Crystal, Symmetry, Method, Remark, Total magnetic moment per formula unit [μB]
PaPd2In, "P6_3/mmc, No. 194", DFT (r2SCAN), the magnetic order is undecided, 0.5
Fe6Pt2PdNi, P4mm, DFT (r2SCAN), another spin order may be lower, 20.03